First-principles data

cubic WPtCuZn (space group #216) by GAM (remark: without LO-TO splitting) → maximum zone-center phonon frequency (no LO-TO splitting) 204 cm-1